Computed values

| Compound | Symmetry | Functional | Remark | Magnetic moment [μB per formula unit] |
|---|---|---|---|---|
| intermetallic Mn₃Pd₄ | I4/mmm | r²SCAN | - | 0.00 |
| Cs₂HfHgPo₄ | I4̄2m | r2SCAN+rVV10 | - | 0.00 |
| strontium nickel fluoride (SrNi₂F₆) | C2/m | LDA+U | another spin order may be lower | 4.00 |
| sodium vanadium fluoride (Na₃VF₈) | Cmcm | r²SCAN | - | 0.00 |
| intermetallic CoPdNi₂ | I4/mmm | PBE | another spin order may be lower | 3.43 |
| sodium mercury hafnium fluoride (Na₂HgHfF₈) | I4̄ | r²SCAN | - | 0.00 |
| cesium lithium manganese telluride (CsLiMnTe₂) | I4̄m2 | r²SCAN | - | 0.00 |
| silver mercury indium telluride (Ag₃Hg₂In₃Te₈) | P4̄ | r2SCAN+rVV10 | - | 0.00 |
| In5S6 | P-3m1 | r²SCAN | - | 0.00 |
| intermetallic CrAu₂ | Fmmm | r²SCAN | - | 0.00 |
| YbRe2 | P63/mmc | r²SCAN | - | 0.00 |
| sodium iron selenide (NaFeSe₂) | I4̄2d | r2SCAN+rVV10 | - | 0.00 |
| intermetallic TiNiGa | P6̄2m | r²SCAN | the magnetic order is undecided | 0.00 |
| IrCo3Ag | R3m | PBEsol | another spin order may be lower | 5.11 |
| CdAsP | Pna2₁ | r2SCANh | - | 0.00 |
| manganese iron nickel arsenide (Mn₈FeNi₃As₄) | P4̄3m | PBEsol | another spin order may be lower | 16.35 |